DFT results

## Ca₂BiGaO₆ (space group P2₁/c, no. 14), lanthanum at the calcium position
r2SCAN with HSE06 band edges results
remark: further charges may be stable
transition level below conduction band (+1/0): 0.02 eV

## barium zinc niobate (space group P3̄m1, no. 164), nitrogen at the oxygen position, 6i site at (0.17, 0.83, 0.68)
r2SCAN with HSE06 band edges results
remark: further charges may be stable
transition level below conduction band (+3/+2): 3.14 eV
transition level above valence band (+2/-1): 1.70 eV
transition level below conduction band (+2/-1): 2.65 eV

## strontium orthostannate (space group Cmce, no. 64), lanthanum at the strontium position
r2SCAN with HSE06 band edges results
transition level below conduction band (+1/0): 0.02 eV